Calculated properties

Task: estimate the HSE result for MnPd₄Ag [No. 2].
Answer: theoretical Eg 0.00 eV